Simulation summary

[r²SCAN] HfMn4As2 (P42/mnm) (remark: doubtful; another spin order may be lower): total magnetic moment per formula unit = 6.23 μB
[r²SCAN] AlCoMn (P-3m1): total magnetic moment per formula unit = 1.01 μB
[r²SCAN+U] orthorhombic Y2W3O12 (Pbcn): total magnetic moment per formula unit = 0.00 μB
[r²SCAN] Gd₂InRu₂ (Immm): total magnetic moment per formula unit = 14.17 μB
[rVV10] ClErS (Pmmn) (remark: other calculations of this phase find no net moment): total magnetic moment per formula unit = 3.0 μB
[r²SCAN] LaSiO (P4/nmm): total magnetic moment per formula unit = 0.00 μB
[r²SCAN] Ge₄Mn₃NiY₂ (C222) (remark: doubtful: the cell isn't fully relaxed; another spin order may be lower): total magnetic moment per formula unit = 10.52 μB
[r²SCAN] BaYCu2O5 (P4/mmm): total magnetic moment per formula unit = 0.00 μB
[PBEsol] Co₁₀Fe₃Ni (P3m1) (remark: another spin order may be lower): total magnetic moment per formula unit = 22.87 μB
[r²SCAN+rVV10] CdIn₃Sb₃Te (R3m): total magnetic moment per formula unit = 0.00 μB
[r²SCAN+U] AgPb2Cu2V3O12 (I41/acd) (remark: the magnetic order is undecided): total magnetic moment per formula unit = 2.0 μB
[r²SCAN+U+rVV10] manganese aluminate spinel: total magnetic moment per formula unit = 0.00 μB